DFT results

| Compound | Symmetry | System | Method | Remark | 3D migration barrier [eV] |
|---|---|---|---|---|---|
| CdTe | F-43m | S migration by the interstitial mechanism, zinc-blende, charge 0 | hybrid DFT (HSE06) | The final single points moved r2SCAN's barrier by +0.14 eV, so it depends on the k-points, or on which electronic state a run finds | 0.41 |